Sr2(SO4)2·H2O (P31) was studied in r2SCAN, where its unit cell volume equals 581.9 Å³ and its number of formula units Z equals 3.